| crystal | space group | system | theory | remark | result |
|---|---|---|---|---|---|
| CaSi4O9 | C2 | - | r2SCAN | - | volume 10.6 Å³ per atom |
| Ga2Mg3Se6 | R3 | negative charge carriers (e⁻) | HSE06+SOC | - | S at carrier concentration 1e+18 cm⁻³ and T = 600 K -406 μV K⁻¹; S at carrier concentration 1e+19 cm⁻³ and T = 600 K -216 μV K⁻¹; S at carrier concentration 1e+20 cm⁻³ and T = 600 K -74 μV K⁻¹ |
| Br6Cu5Li | P3m1 | - | HSE06 | - | calculated Eg (direct) 2.75 eV; calculated SOC-corrected band gap 2.73 eV |
| VRh3 | Pm-3m | Bi substituting for Rh, 1 in 24 | r2SCAN+rVV10 | - | substitution energy 1.59 eV |
| V2TeSe3 | Pm | - | r2SCAN+rVV10 | - | B0 40 GPa |
| HfO6RhSr2 | C2/m | - | r2SCAN | - | average net Bader charge per Sr atom 1.63 e; average net Bader charge per Rh atom 1.67 e; average net Bader charge per Hf atom 2.63 e; average net Bader charge per O atom -1.26 e |
| NbMnSi | Pnma | double counting: fixed, bands: pbesol, kelvin: 600 | PBEsol+DMFT at 600 K with a fixed double counting, paramagnetic | - | PM-state E_gap (DMFT) 0.0 eV; max. long-lived local moment mz (DMFT, PM phase) 1.82 μ_B; maximum DMFT instantaneous local moment √⟨m_z²⟩ 2.54 μ_B |
| Cl6RbTeTl | P-31c | - | r2SCAN+rVV10 | - | Te 5s-band center vs. VBM (occupied states) -10.92 eV; per-atom electron population of the occupied Te(5p) states 2.6; per-atom electron population of the occupied Cl(3p) states 5.5; Cl 3p-band center vs. VBM (occupied states) -2.36 eV |
| Bi3I2NaO4 | Amm2 | - | r2SCAN shifted to the HSE06 gap+SOC | - | refractive index na at 589 nm 2.79; real part of the refractive index for E ∥ b at 589 nm 2.81; refractive index n in the crystallographic c direction at λ = 589 nm 2.51 |
| Al7GaC2O8 | Cm | - | HSE06 | doubtful: it includes the strain energy of another functional's geometry | mixing energy relative to Al4CO4 and Ga4CO4 in the Cmc21 structure 0.723 meV/atom |
| Ca3Hf2N6Sn | C2/m | - | PBEsol | - | ε∞ (isotropic average) 8.546; static refractive index n(0) averaged over directions 2.923 |
| P4/mmm MnPd(101)/Cmc2_1 Si2N2O(110) contact | - | - | r2SCAN+rVV10 with HSE06 band edges | this method failed a lab check: a barrier's change between two metals on one substrate | Schottky barrier height for electrons 4.05 eV; Schottky barrier height for holes 2.60 eV |
| Nd3Te4 | I-43d | - | r2SCAN+rVV10 | - | rate of change of the top mode's frequency with pressure 3.5 cm-1/GPa; mode Grüneisen parameter γ of the highest optical phonon 1.60; lowest mode Grüneisen constant from 50 cm-1 upwards 1.0; bulk modulus B 59 GPa |
| crystalline MoTi electrode on a-HfO2, interfacial oxygen 7 nm⁻² | - | - | r2SCAN | a learned potential made the glass | separated-electrode WF 5.136 eV; work per unit area to separate the interface without relaxation 3.553 J m⁻² |
| B2Ir5Sc2Ti | P4/mbm | - | r2SCAN | - | abs(CQ) for Ti 5.25 MHz; highest Ti NQR frequency 1.13 MHz |
| BaSSeSr | R3m | - | r2SCAN+rVV10 | - | elastic modulus c11 81.1 GPa; elastic modulus c12 24.7 GPa; elastic modulus c13 33.0 GPa; elastic modulus c33 75.2 GPa; elastic modulus c44 37.6 GPa; elastic modulus c14 11.8 GPa |